First-principles data

r2SCAN meta-GGA gives Ba₄AmIr₃O₁₂ in #12 a unit cell volume (Z = 2) of 588.0 Å³.
r2SCAN+D3(BJ) predicts that SrO₂ in #63 has a unit cell volume of 205.3 Å³ and a number of formula units Z of 4.
optB88-vdW gives Sn₃Ge₇Si₂ in #8 a unit cell volume (Z = 2) of 632.7 Å³ and a volume per atom of 26.36 Å³.
SCAN gives ZrNH in F-43m a unit cell volume of 124.3 Å³ and a number of atoms in the cell of 12.
r2SCAN meta-GGA predicts that Ag₂PbGeS₄ in #40 has a unit cell volume (32 atoms) of 728.7 Å³.
DFT (PBE) predicts that Rb3Ba5Au10Sn2 in R-3m has a unit cell volume (hexagonal axes, Z = 3) of 2188 Å³ and a volume per atom of 36.47 Å³.
DFT (PBEsol) predicts that Cd₄Te₃Se in #8 has a unit cell volume of 522.8 Å³ and a number of formula units Z of 2.
DFT (PBE) predicts that MgSc₆HfO₁₂ in #5 has a unit cell volume of 567.7 Å³ and a number of formula units Z of 2.
r2SCAN meta-GGA predicts that GaIn₄AsP₄ in #160 has a unit cell volume (hexagonal axes) of 754.3 Å³, a number of formula units Z of 3 and a volume per atom of 25.14 Å³.
TM predicts that ScV₃B₈ in #191 has a unit cell volume of 98.44 Å³ and a number of formula units Z of 1.
PBEsol+D3 predicts that InAl5P6 in P31m has a unit cell volume (Z = 1) of 254.5 Å³.
DFT (PBEsol) gives ZnGeCS in #156 a unit cell volume of 59.82 Å³ and a number of formula units Z of 1.
r2SCAN meta-GGA gives Zr₂Ni in #140 a unit cell volume of 219.6 Å³ and a number of atoms in the cell of 12.
r2SCAN+rVV10 gives cubic Hf₃N₄ in #220 a unit cell volume of 298.8 Å³, a number of formula units Z of 4 and a volume per atom of 10.67 Å³.
r2SCAN meta-GGA predicts that Ta₂W₃CN₄ in #187 has a unit cell volume of 106.1 Å³, a number of atoms in the cell of 10 and a volume per atom of 10.61 Å³.
r2SCAN meta-GGA predicts that DyNiGe₂ in #71 has a unit cell volume of 555.5 Å³, a number of formula units Z of 8 and a volume per atom of 17.36 Å³.
r2SCAN meta-GGA predicts that NaCaTiTaO₆ in #7 has a unit cell volume of 228.6 Å³, a number of formula units Z of 2 and a volume per atom of 11.43 Å³.
r2SCAN meta-GGA predicts that Bf-TiB has a unit cell volume of 84.91 Å³ and a number of formula units Z of 4.
PET-MAD-S 1.6 (machine-learned potential) gives Pb2MgZnS4 in Pm a unit cell volume of 218.8 Å³ and a number of formula units Z of 1.
r2SCAN+D3(BJ) predicts that SiP in #160 has a unit cell volume (hexagonal axes) of 243.8 Å³ and a number of formula units Z of 6.
PET-OMAD-S (machine-learned potential) gives Ruddlesden-Popper Sr₂SnO₄ in #139 a unit cell volume (14 atoms) of 206.2 Å³.
r2SCAN+rVV10 predicts that Ni₂NbSe₃ in #11 has a unit cell volume of 230.3 Å³ and a number of formula units Z of 2.
DFT (PBE) predicts that WAl in #187 has a unit cell volume (Z = 1) of 31.32 Å³.
PBE+rVV10L gives wurtzite InP in #186 a unit cell volume (4 atoms) of 104.3 Å³ and a volume per atom of 26.07 Å³.